Calculated properties

Task: estimate the r2SCAN, for the best-conducting or the mean polarisation result for Fe7Co (Im-3m) (remark: above a zero of ε1 at 2.04 eV that is too damped to count).
Answer: energy of the lowest-lying plasmon mode for the most conducting or the mean polarization 7.04 eV

Task: estimate the DFT (r2SCAN) result for FeCoPt2 (P4/mmm).
Answer: mean atomic volume 14 Å^3/atom

Task: estimate the DFT (r2SCAN) result for the (0001) surface plane of SmZnSn (P63/mmc) (a half layer of Sm termination above Sn).
Answer: isotropic surface stress f (tensile positive) -0.4 N/m

Q: What does hybrid DFT (HSE06) give for TaPt4Ni4 (I4/mmm) (remark: doubtful)?
A: The mean atomic volume is 14 Å^3/atom.

Q: What does DFT (r2SCAN) give for YPdZnGa2 (I-4m2) (remark: metallic, and in good metals electrons carry most of the heat)?
A: The κel at room temperature from the Wiedemann–Franz relation is 34 W/mK, the B/G ratio is 2.99, the speed of sound (longitudinal) is 4.49 km/s, the shear wave velocity is 2.16 km/s, the vm is 2.43 km/s, the θD is 276 K and the amorphous limit of the lattice thermal conductivity is 0.71 W/mK.

Q: What does DFT (r2SCAN) give for Sr2Cu2TeSF2 (P4mm)?
A: The in-plane (ab) electron effective mass is 0.37 m₀ and the effective electron mass in the c direction is 0.51 m₀.

Q: What does HSE06+SOC give for holes in Ba2Cu2HfSe5 (C2/m)?
A: The 300 K Seebeck coefficient when doped to 1e+18 carriers per cubic centimeter is 403 uV/K, the 300 K Seebeck coefficient when doped to 1e+19 carriers per cubic centimeter is 214 uV/K, the 300 K Seebeck coefficient when doped to 1e+20 carriers per cubic centimeter is 96 uV/K and the 300 K Seebeck coefficient when doped to 1e+21 carriers per cubic centimeter is 47 uV/K.

Task: estimate the DFT (r2SCAN) result for Pd5Zn3 (Cmmm).
Answer: mean atomic volume 14 Å^3/atom

Q: What does r2SCAN+SOC give for electrons in Cu2SiO3 (Cmc21)?
A: The 300 K Seebeck coefficient when doped to 1e+18 carriers per cubic centimeter is -466 uV/K, the 300 K Seebeck coefficient when doped to 1e+19 carriers per cubic centimeter is -271 uV/K, the 300 K Seebeck coefficient when doped to 1e+20 carriers per cubic centimeter is -105 uV/K and the 300 K Seebeck coefficient when doped to 1e+21 carriers per cubic centimeter is -26 uV/K.

Q: What does DFT (r2SCAN) give for AuGaAl (F-43m)?
A: The NN Au–Al separation is 2.61 angstrom and the NN Au–Ga separation is 2.61 angstrom.

Q: What does DFT (r2SCAN) give for Hf2ZrSb (Cmcm)?
A: The formation enthalpy is -0.5 eV atom⁻¹.

Q: What does DFT (r2SCAN) give for CuZn3InS5 (P1)?
A: The static dielectric constant κ is 9.

Task: estimate the SevenNet-0 (machine-learned potential) result for CoNiAl2 (P4/mmm).
Answer: mean atomic volume 12 Å^3/atom

Q: What does hybrid DFT (HSE06) give for Mg2NbN3 (C2/c)?
A: The mean atomic volume is 10 Å^3/atom.

Task: estimate the DFT (r2SCAN) result for ZrIrP (Pnma).
Answer: Re(ε) at 633 nm 12 and Im(ε) at 633 nm 28

Q: What does r2SCAN with HSE06 band edges give for the Si_B defect in Bi3(TeO6)(BO3) (P63) (growth conditions most conducive to defect formation)?
A: The defect formation enthalpy with the Fermi energy at midgap is 2.76 eV.

Task: estimate the PET-OMAD-S (machine-learned potential) result for Ta3Zr3CN2 (P3m1).
Answer: lowest ω_opt(Γ) (< 0 if imaginary) 45.95 cm^-1

Task: estimate the r2SCAN+rVV10 result for AgAuTe2Se2 (P2/c).
Answer: computed energy band gap 0.0 eV

Q: What does DFT-PBEsol give for Ga2AlAsTe3 (Cm)?
A: The mean atomic volume is 28 Å^3/atom.

Q: What does r2SCAN with the coupling to phonons give for MgZr2Ga2 (P4/mbm)?
A: The Sommerfeld coefficient γ (r2SCAN, SOC-corrected where applicable) is 5.11 mJ/(mol K²).

Task: estimate the DFT (r2SCAN) result for InWO4 (Pnma).
Answer: net spin moment 0.0 μB/atom

Task: estimate the hybrid DFT (HSE06) result for LiScP2O7 (lithium scandium pyrophosphate) (P21).
Answer: computed energy band gap 7.0 eV

Q: What does DFT (r2SCAN) give for V3Zn2C (P4132)?
A: The unscreened intraband plasma energy is 2.68 eV, the lowest bulk plasmon energy is 17.65 eV, the LSPR quality factor −ε′/ε″ (λ = 633 nm) is 0.00, the solar absorptance αs (opaque) is 43 %, the fraction of daylight transmitted by a 10-nm-thick film is 22 % and the average interband ε₂ between 800 and 2500 nm is 35.

Task: estimate the DFT (r2SCAN) result for YAlCO (R-3m).
Answer: energy above the convex hull 19 meV atom⁻¹, E_coh per atom 6.39 eV atom⁻¹ and mass density 4.47 g/cm³